[r2SCAN with HSE06 band edges] monoclinic Al₂InP₃ in Cc, P antisite on the Al site, 4a position with (x, y, z) = (0.0, 0.42, 1): number of unpaired electrons (q = +2) = 0.00, number of unpaired electrons (q = +1) = 1, number of unpaired electrons (q = 0) = 0.00, number of unpaired electrons (q = -1) = 1
[r2SCAN+rVV10 with HSE06 band edges] orthorhombic rubidium triiodide in Pnma, Rb vacancy: number of unpaired electrons (q = +1) = 0.00, number of unpaired electrons (q = 0) = 1, number of unpaired electrons (q = -1) = 0.00
[r2SCAN with HSE06 band edges] double perovskite DyNbO₆Sr₂, O vacancy, 4e (0.18, 0.02, 0.27) (remark: further charges may be stable): number of unpaired electrons (q = +2) = 0.00, number of unpaired electrons (q = +1) = 1, number of unpaired electrons (q = 0) = 0.00
[r2SCAN with HSE06 band edges] tetragonal ordered Al₂CSe₀.₅S₀.₅ in I4̄, C antisite on the S site: number of unpaired electrons (q = 0) = 0.00, number of unpaired electrons (q = -1) = 1, number of unpaired electrons (q = -2) = 0.00